First-principles data

At the r2SCAN level, cubic Sc2RuRh (Fm-3m) shows a V/N of 16 Å³ per atom.